First-principles data

[r²SCAN+rVV10] trigonal BiSrNaCl6 (P-31c): electron density of states mass = 4.1 m_e, effective density of conduction states at 300 K = 2.1e+20 per cm³, distance to the next conduction band = 0.00 eV, hole mass = 16 m_e, hole density of states mass = 15 m_e, effective density of valence states at 300 K = 1.4e+21 per cm³
[r2SCAN meta-GGA] Cs2AgMg2F7 (I4/mmm): electron density of states mass = 0.77 m_e, effective density of conduction states at 300 K = 1.7e+19 per cm³, distance to the next conduction band = 2.06 eV, hole mass = 11 m_e, hole density of states mass = 14 m_e, effective density of valence states at 300 K = 1.3e+21 per cm³
[r2SCAN meta-GGA] monoclinic PuCs4F7 (C2/m): electron density of states mass = 11 m_e, effective density of conduction states at 300 K = 8.9e+20 per cm³, distance to the next conduction band of its spin = 0.05 eV, distance to the conduction bottom of the other spin = 0.50 eV, hole density of states mass = 14 m_e, effective density of valence states at 300 K = 1.4e+21 per cm³
[r²SCAN+rVV10] CH3ClN4O4 (P21/c): electron density of states mass = 16 m_e, effective density of conduction states at 300 K = 1.6e+21 per cm³, distance to the next conduction band = 0.00 eV, hole mass = 16 m_e, hole density of states mass = 23 m_e, effective density of valence states at 300 K = 2.8e+21 per cm³
[r2SCAN meta-GGA] RbNaRe2O8 (C2/m): electron density of states mass = 12 m_e, effective density of conduction states at 300 K = 9.8e+20 per cm³, distance to the next conduction band = 0.00 eV, hole mass = 5.0 m_e, hole density of states mass = 12 m_e, effective density of valence states at 300 K = 1.1e+21 per cm³
[r²SCAN+rVV10] monoclinic AuBrF2 (C2/m): electron density of states mass = 1.5 m_e, effective density of conduction states at 300 K = 4.5e+19 per cm³, distance to the next conduction band = 0.15 eV, hole mass = 5.3 m_e, hole density of states mass = 8.9 m_e, effective density of valence states at 300 K = 6.6e+20 per cm³
[r2SCAN meta-GGA] monoclinic BiNa7O6 (C2/m): electron density of states mass = 0.41 m_e, effective density of conduction states at 300 K = 6.6e+18 per cm³, distance to the next conduction band = 3.09 eV, hole mass = 6.1 m_e, hole density of states mass = 6.8 m_e, effective density of valence states at 300 K = 4.4e+20 per cm³
[r²SCAN+rVV10] C4H10ClF2N (P21/c): electron density of states mass = 1.0 m_e, effective density of conduction states at 300 K = 2.6e+19 per cm³, distance to the next conduction band = 0.27 eV, hole mass = 19 m_e, hole density of states mass = 21 m_e, effective density of valence states at 300 K = 2.5e+21 per cm³
[r²SCAN+U] triclinic V4O3F9 (P1): electron density of states mass = 5.5 m_e, effective density of conduction states at 300 K = 3.3e+20 per cm³, distance to the next conduction band of its spin = 0.30 eV, distance to the conduction bottom of the other spin = 0.54 eV, hole mass = 4.7 m_e, hole density of states mass = 7.1 m_e
[r²SCAN+rVV10] 3R-MoSeS (R3m): electron density of states mass = 2.3 m_e, effective density of conduction states at 300 K = 8.8e+19 per cm³, distance to the next conduction band = 0.79 eV, hole mass = 0.83 m_e, hole density of states mass = 0.83 m_e, effective density of valence states at 300 K = 1.9e+19 per cm³
[r²SCAN+U] orthorhombic CoBi3O6 (Cmc21): electron density of states mass = 5.5 m_e, effective density of conduction states at 300 K = 3.3e+20 per cm³, distance to the next conduction band of its spin = 0.01 eV, hole mass = 4.7 m_e, hole density of states mass = 8.5 m_e, effective density of valence states at 300 K = 6.2e+20 per cm³
[r²SCAN+rVV10] Tl3RhF7 (P1): electron density of states mass = 8.2 m_e, effective density of conduction states at 300 K = 5.8e+20 per cm³, distance to the next conduction band of its spin = 2.00 eV, hole mass = 2.8 m_e, hole density of states mass = 3.6 m_e, effective density of valence states at 300 K = 1.7e+20 per cm³
[r²SCAN+rVV10] orthorhombic C2HN3PbS (Pbca): electron density of states mass = 0.62 m_e, effective density of conduction states at 300 K = 1.2e+19 per cm³, distance to the next conduction band = 0.03 eV, hole mass = 0.70 m_e, hole density of states mass = 1.7 m_e, effective density of valence states at 300 K = 5.4e+19 per cm³
[r2SCAN meta-GGA] orthorhombic TiK3F8 (Cmcm): electron density of states mass = 14 m_e, effective density of conduction states at 300 K = 1.4e+21 per cm³, distance to the next conduction band of its spin = 0.00 eV, distance to the conduction bottom of the other spin = 2.52 eV, hole mass = 14 m_e, hole density of states mass = 9.3 m_e
[r2SCAN meta-GGA] orthorhombic Cs3IO5 (Cmcm): electron density of states mass = 0.63 m_e, effective density of conduction states at 300 K = 1.3e+19 per cm³, distance to the next conduction band = 0.38 eV, hole mass = 23 m_e, hole density of states mass = 18 m_e, effective density of valence states at 300 K = 1.9e+21 per cm³
[r2SCAN meta-GGA] monoclinic BiIrAs (P21/c): electron density of states mass = 1.4 m_e, effective density of conduction states at 300 K = 4.3e+19 per cm³, distance to the next conduction band = 0.00 eV, hole mass = 0.32 m_e, hole density of states mass = 0.99 m_e, effective density of valence states at 300 K = 2.5e+19 per cm³